First-principles data

| formula | space group | system | theory | density of states within about 0.2 eV of the Fermi level [states/eV per atom] |
|---|---|---|---|---|
| Ni2MgCa2 | Immm | (100) surface plane, 12.4-Å-thick slab | HSE06 | 0.403 |